{"formula": "trigonal SrMoF6", "sg": "#149", "xc": "r2SCAN+U", "Mo magnetic moment [μ_B]": 1.13}